At the r²SCAN+rVV10 level, TiAl(110) (P4/mmm) on SiC(110) (F-43m) (remark: this method failed a lab check: work of separation) shows a work of separation per unit area of 3.20 J/m2.
At the r²SCAN+U level, trigonal LiPbNpCl6 (P-31c, no. 163) shows a size of the spin moment per neptunium atom with spin-orbit interaction included of 3.56 μ_B and a total spin moment (SOC included) of 3.87 μB per formula unit.